Simulation summary

wurtzite AlN in P63mc, La replacing Al (La(Al)), in the growth that favours it most / r2SCAN with HSE06 band edges (remark: further charges may be stable) / formation energy E_f of the defect with charge +1 for a Fermi level at the top of the valence band: 2.23 eV / formation energy E_f of the defect with charge 0 for a Fermi level at the top of the valence band: 3.13 eV / formation energy E_f of the defect with charge -1 for a Fermi level at the top of the valence band: 8.99 eV / formation energy E_f of the defect with charge -2 for a Fermi level at the top of the valence band: 15.28 eV
C6H11N3 in C2/c, H vacancy defect (v(H)), site 8f at 0.25 0.42 0.23, in equilibrium with the phases into which the crystal would decompose / r2SCAN+rVV10 with HSE06 band edges / formation energy E_f of the defect with charge +1 for a Fermi level at the top of the valence band: -0.74 eV / formation energy E_f of the defect with charge 0 for a Fermi level at the top of the valence band: 1.34 eV / formation energy E_f of the defect with charge -1 for a Fermi level at the top of the valence band: 5.57 eV
K2Pb(SO4)2 in R-3m, Tl replacing Pb (Tl(Pb)), in the growth that favours it most / r2SCAN with HSE06 band edges (remark: further charges may be stable) / formation energy E_f of the defect with charge -1 for a Fermi level at the top of the valence band: 2.20 eV
SrCa5S6 in C2/m, N replacing S (N(S)), site 8j at 0.24 0.33 0.75, in the growth that favours it most / r2SCAN with HSE06 band edges / formation energy E_f of the defect with charge +2 for a Fermi level at the top of the valence band: 0.18 eV / formation energy E_f of the defect with charge +1 for a Fermi level at the top of the valence band: 1.08 eV / formation energy E_f of the defect with charge 0 for a Fermi level at the top of the valence band: 1.65 eV / formation energy E_f of the defect with charge -1 for a Fermi level at the top of the valence band: 3.08 eV
CaMg3SiN4 in I41/a, Mn replacing Mg (Mn(Mg)), site 16f at 0.02 0.09 0.06, in the growth that favours it most / r2SCAN with HSE06 band edges / formation energy E_f of the defect with charge +3 for a Fermi level at the top of the valence band: -2.64 eV / formation energy E_f of the defect with charge +2 for a Fermi level at the top of the valence band: -2.27 eV / formation energy E_f of the defect with charge -1 for a Fermi level at the top of the valence band: 3.71 eV / formation energy E_f of the defect with charge -2 for a Fermi level at the top of the valence band: 7.73 eV
Sc2S3 in C2/m, interstitial Sc (Sc(i)), in the growth that favours it most / r2SCAN with HSE06 band edges / formation energy E_f of the defect with charge +3 for a Fermi level at the top of the valence band: -4.84 eV / formation energy E_f of the defect with charge +2 for a Fermi level at the top of the valence band: -3.06 eV / formation energy E_f of the defect with charge +1 for a Fermi level at the top of the valence band: -1.21 eV / formation energy E_f of the defect with charge 0 for a Fermi level at the top of the valence band: 0.69 eV
InGaS3 in Cmc21, Ga on In's site, in the growth that favours it most / r2SCAN+rVV10 with HSE06 band edges / formation energy E_f of the defect with charge +4 for a Fermi level at the top of the valence band: 0.38 eV / formation energy E_f of the defect with charge +2 for a Fermi level at the top of the valence band: 0.10 eV / formation energy E_f of the defect with charge +1 for a Fermi level at the top of the valence band: 0.15 eV / formation energy E_f of the defect with charge 0 for a Fermi level at the top of the valence band: 0.40 eV / formation energy E_f of the defect with charge -1 for a Fermi level at the top of the valence band: 3.31 eV / formation energy E_f of the defect with charge -2 for a Fermi level at the top of the valence band: 6.54 eV
Tb2Ti2O5S2 in I4/mmm, S vacancy defect (v(S)), in the growth that favours it most / r2SCAN with HSE06 band edges (remark: further charges may be stable) / formation energy E_f of the defect with charge +2 for a Fermi level at the top of the valence band: -1.97 eV / formation energy E_f of the defect with charge +1 for a Fermi level at the top of the valence band: -0.12 eV / formation energy E_f of the defect with charge 0 for a Fermi level at the top of the valence band: 1.77 eV
scandium gallium oxide Sc3Ga5O12 in Ia-3d, Sm-on-Sc substitution, growth conditions giving the lowest defect formation energy / r2SCAN with HSE06 band edges / formation energy E_f of the defect with charge 0 for a Fermi level at the top of the valence band: -0.01 eV
Sr3ZnPdO6 in R-3c, N on O's site, in the growth that favours it most / r2SCAN with HSE06 band edges / formation energy E_f of the defect with charge +2 for a Fermi level at the top of the valence band: 2.37 eV / formation energy E_f of the defect with charge +1 for a Fermi level at the top of the valence band: 3.08 eV / formation energy E_f of the defect with charge 0 for a Fermi level at the top of the valence band: 4.20 eV / formation energy E_f of the defect with charge -1 for a Fermi level at the top of the valence band: 6.35 eV
ordered Ga0.5Al1.5O3 in R-3, Mg replacing Ga (Mg(Ga)), in the growth that favours it most / r2SCAN with HSE06 band edges (remark: further charges may be stable) / formation energy E_f of the defect with charge 0 for a Fermi level at the top of the valence band: 1.85 eV / formation energy E_f of the defect with charge -1 for a Fermi level at the top of the valence band: 3.41 eV
Na2Sb4O7 in C2/c, Cl on O's site, site 8f at 0.21 0.32 0.04, in the growth that favours it most / r2SCAN with HSE06 band edges (remark: further charges may be stable) / formation energy E_f of the defect with charge +1 for a Fermi level at the top of the valence band: -0.92 eV / formation energy E_f of the defect with charge 0 for a Fermi level at the top of the valence band: 2.12 eV / formation energy E_f of the defect with charge -1 for a Fermi level at the top of the valence band: 4.32 eV